Calculated properties

Ag<sub>2</sub>Bi<sub>2</sub>CaLi<sub>2</sub> in R-3m, No. 166 by PET-OMAD-S (machine-learned potential) → unit cell volume (hexagonal axes) 470.6 Å³, number of formula units Z 3, volume per atom 22.41 Å³